First-principles data

Formula & Symmetry & Method & Theoretical spin-resolved band gap (one channel) [eV] \\
\hline
Li₂AgMnBr₆ & P1, triclinic & hybrid DFT (HSE06) & 4.62 \\
Ba₃ScHf₂O₉ & P-3m1, trigonal & hybrid DFT (HSE06) & 5.75 \\
rhombohedral Cr2Se3 & R-3 & hybrid DFT (HSE06) & 2.01 \\
Ni₃FeS₄ & P-43m, cubic & hybrid DFT (HSE06) & 1.76 \\
Ag₆NbF₁₂ & R-3, rhombohedral & hybrid DFT (HSE06) & 3.20 \\
Ba₃ScTi₂O₉ & P-3m1, trigonal & hybrid DFT (HSE06) & 4.32 \\
UHO & F-43m, cubic & hybrid DFT (HSE06) & 5.10 \\
Mn₃VS₆ & R3, rhombohedral & hybrid DFT (HSE06) & 2.52 \\